DFT results

r2SCAN meta-GGA run on tetragonal Tc3W2Sc (P4/mmm) finished: energy above the ground-state hull = 0.0 meV/atom, cohesive energy per atom = 6.66 eV atom⁻¹, density of states at the Fermi energy = 0.31 per eV per atom, Sommerfeld parameter γ from the bare DOS at E_F = 4.38 mJ/(mol K²), crystal density = 12.44 g/cm3, formation enthalpy with spin-orbit coupling = -0.195 eV atom⁻¹
PBEsol+DMFT run on tetragonal Pd3MnTi4 (P4/mmm) finished: electronic specific heat coefficient C_el/T = 27.456 mJ/(mol K²)
r2SCAN+rVV10 run on orthorhombic MnCoTe (Cmcm) finished: energy above the ground-state hull = 305 meV/atom, cohesive energy per atom = 3.73 eV atom⁻¹, density of states at the Fermi energy = 0.59 per eV per atom, Sommerfeld parameter γ from the bare DOS at E_F = 4.14 mJ/(mol K²), crystal density = 7.03 g/cm3, formation enthalpy with spin-orbit coupling = -0.071 eV atom⁻¹
PBEsol+DMFT run on Hf6CoSe2 (P-62m), +2.4% uniaxial strain along [1-100], other dimensions held finished: electronic specific heat coefficient C_el/T = 11.448 mJ/(mol K²)
PBEsol+DMFT run on Mn3Rh, (111) film, about 8 Å thick finished: electronic specific heat coefficient C_el/T = 28.316 mJ/(mol K²)
r2SCAN+rVV10 run on orthorhombic HgGeS (Pmmn) finished: energy above the ground-state hull = 83 meV/atom, cohesive energy per atom = 2.74 eV atom⁻¹, density of states at the Fermi energy = 0.05 per eV per atom, Sommerfeld parameter γ from the bare DOS at E_F = 0.36 mJ/(mol K²), crystal density = 7.11 g/cm3, formation enthalpy with spin-orbit coupling = -0.101 eV atom⁻¹
DFT (PBEsol) run on orthorhombic CdSe (Cmc21) finished: direction-averaged CLTE at 300 K = 2.794 ppm/K, Gruneisen gamma at 300 K = 0.309, C_p(300 K) = 48.16 J/(mol K), entropy at 298.15 K = 86.76 J/(mol K); vs observed: CdSe (P63mc): linear thermal expansion coefficient 3.8 10⁻⁶/K (300 K), heat capacity 48.46 J/(mol K); CdSe (hexagonal, P63mc): standard entropy 83.3 J/(mol K) (298 K)
PBEsol+DMFT run on Zr6CrAs2 (P-62m) finished: electronic specific heat coefficient C_el/T = 20.763 mJ/(mol K²)
DFT (PBEsol) run on orthorhombic GeSi5 (Cmc21) finished: frequency of the lowest Γ-point optical mode (negative values denote imaginary frequencies) = 45.33 1/cm, direction-averaged CLTE at 300 K = 1.724 ppm/K, Gruneisen gamma at 300 K = 0.257, C_p(300 K) = 123.84 J/(mol K), entropy at 298.15 K = 136.98 J/(mol K)
r2SCAN+U run on Ba3CoTc2O9 (C2/m) finished: energy above the ground-state hull = 1 meV/atom, density of states at the Fermi energy = 0.16 per eV per atom, Sommerfeld parameter γ from the bare DOS at E_F = 5.7 mJ/(mol K²), crystal density = 6.83 g/cm3
PBEsol+DMFT run on TiTe (P4/nmm) finished: electronic specific heat coefficient C_el/T = 3.002 mJ/(mol K²)
r2SCAN meta-GGA run on hexagonal AlZnLa3S7 (P63) finished: vibrational entropy at 50 K = 40 J/(mol K), vibrational entropy at 100 K = 124 J/(mol K), vibrational entropy at 200 K = 268 J/(mol K), vibrational entropy at 298 K = 372 J/(mol K), vibrational entropy at 600 K = 570 J/(mol K), vibrational entropy at 1000 K = 721 J/(mol K)
PBEsol+DMFT run on cubic Co4YMg (F-43m) finished: electronic specific heat coefficient C_el/T = 69.06 mJ/(mol K²)
r2SCAN meta-GGA run on MgZrAu (P63/mmc) finished: energy above the ground-state hull = 0.0 meV/atom, cohesive energy per atom = 4.12 eV atom⁻¹, density of states at the Fermi energy = 0.58 per eV per atom, Sommerfeld parameter γ from the bare DOS at E_F = 4.11 mJ/(mol K²), crystal density = 8.77 g/cm3, formation enthalpy with spin-orbit coupling = -0.547 eV atom⁻¹
DFT (PBEsol) run on Be2SbN3 (Cmc21) finished: frequency of the lowest Γ-point optical mode (negative values denote imaginary frequencies) = 138.2 1/cm, average ε_∞ = 6.442, direction-averaged CLTE at 300 K = 4.647 ppm/K, Gruneisen gamma at 300 K = 0.920, C_p(300 K) = 90.90 J/(mol K), entropy at 298.15 K = 66.60 J/(mol K)
r2SCAN meta-GGA run on cubic Zn7Ni (Fm-3m) finished: energy above the ground-state hull = 75 meV/atom, cohesive energy per atom = 1.93 eV atom⁻¹, density of states at the Fermi energy = 0.21 per eV per atom, Sommerfeld parameter γ from the bare DOS at E_F = 3.92 mJ/(mol K²), crystal density = 8.10 g/cm3